Computed values

With PBEsol, we obtain for tetragonal Ba2HfTiO6 (P4/mmm, no. 123) (remark: doubtful: the cells may differ in a second way, such as a distortion that only some of them made, so their differences needn't come from the stated change) an energy relative to the Pmm2 order of 5.297 meV/atom.